Simulation summary

[r²SCAN] yttrium palladium platinum silicide (Y₂Pd₃PtSi₄) (space group #115): average partial charge on yttrium by Bader partitioning = 1.78 e, average partial charge on palladium by Bader partitioning = -1.24 e, average partial charge on platinum by Bader partitioning = -1.49 e, average partial charge on silicon by Bader partitioning = 0.41 e